CaThP2 in R-3m was studied in r2SCAN+rVV10, where its calculated min. direct gap equals 0.99 eV and its calculated band gap in the presence of spin-orbit coupling equals 0.60 eV.

V12RuGa3 in Pmmm was studied in r2SCAN meta-GGA, where its magnetic moment per atom equals 0.00 μ_B/atom.

Within r2SCAN meta-GGA, Ca5Ga3 in I4/mcm is found to have a plasma frequency of 2.33 eV, a root-mean-square Fermi velocity of 3.40 ×10⁵ m/s, a λ × ρ_0 of 32.7 ×10⁻¹⁶ Ω m², an ω_p,min of 2.16 eV, a maximum Drude plasma frequency of 2.63 eV and a ρ × λ (best axis) of 26.8 ×10⁻¹⁶ Ω m².

NiCu3 in Pmmm was studied in r2SCAN meta-GGA, where its plasma frequency equals 6.11 eV, its root-mean-square Fermi velocity equals 5.84 ×10⁵ m/s, its λ × ρ_0 equals 8.25 ×10⁻¹⁶ Ω m², its ω_p,min equals 5.90 eV, its maximum Drude plasma frequency equals 6.24 eV and its ρ × λ (best axis) equals 7.39 ×10⁻¹⁶ Ω m².